GeGaAsSe (P3m1)
functional: PET-OMAD-S+D3(BJ) (machine-learned potential)
remark: without LO-TO splitting
top zone-centre optical mode: 314 cm-1

MgMnSi4O10 (P4/ncc)
functional: r2SCAN+U
energy above hull (E_hull): 70 meV/atom
calculated density: 2.98 g/cm3

tetragonal CuTi2Ge (P4/mmm, No. 123)
functional: r²SCAN
lattice parameter a: 3.939 Å
c-axis length: 3.786 Å
calculated density: 6.555 g/cm3
mean NN distance: 2.732 Å
shortest bond length from Ti to its first coordination sphere: 2.732 Å
longest Ti bond length in the first coordination shell: 2.785 Å

monoclinic ZnMgS2 (Cm, No. 8)
functional: r²SCAN
remark: signs depend on the cell's orientation
piezoelectric coefficient e31: 0.08 C/m2
piezoelectric coefficient e32: -0.18 C/m2
piezoelectric coefficient e33: 0.11 C/m2
piezoelectric coefficient e35: -0.14 C/m2

Ni3P (P-3c1), gap: HSE06
functional: Meep, on r2SCAN
two-pitch best-focus delta of the mask: 6.3 nm
contrast for dense lines and spaces on the mask: 99.1 %

monoclinic RhCuSe4 (P2/m, No. 10)
functional: r²SCAN
ΔEf: -0.3 eV atom⁻¹

tetragonal InMgAg2S4 (I-4, No. 82)
functional: r²SCAN
stiffness coefficient c11: 67.8 GPa
stiffness coefficient c12: 57.6 GPa
stiffness coefficient c13: 56.1 GPa
stiffness coefficient c33: 61.2 GPa
stiffness coefficient c44: 17.3 GPa
stiffness coefficient c66: 20.2 GPa

h-BN, B antisite on the N site (B_N), growth conditions most conducive to defect formation
functional: r2SCAN+rVV10 with HSE06 band edges
defect formation energy E^f for a mid-gap Fermi level: 4.65 eV

rhombohedral Zn2Mg2SrSi2 (R-3m, No. 166)
functional: r²SCAN
density of states at the Fermi energy: 0.24 per eV per atom

monoclinic Au2Pd8Fe (C2/m, No. 12)
functional: r²SCAN
remark: metallic, and in good metals electrons carry most of the heat
B/G: 3.40
P-wave velocity VP: 4.38 km s⁻¹
speed of sound (transverse waves): 2.01 km s⁻¹
average sound velocity: 2.27 km s⁻¹
Debye characteristic temperature: 273 K
glass limit of κ_lat: 0.76 W m⁻¹ K⁻¹

rhombohedral DyH2I (R-3m, No. 166)
functional: r2SCAN+rVV10 shifted to the HSE06 gap
remark: 4f levels left out
calculated absorption onset energy minus bandgap: 0.41 eV
photon energy hν at the 10 per micron onset of direct absorption: 2.68 eV
absorption coefficient at 589 nm from direct transitions: 0.00 per μm
maximum theoretical PV efficiency for a 0.5-micrometer-thick absorber (direct absorption only): 7.5 %

monoclinic Sr2N2Cl (C2/c, No. 15), (001) biaxial strain, ε = -1%
functional: GGA-PBEsol
lowest zone-centre optic mode frequency (negative when imaginary): 78.46 cm-1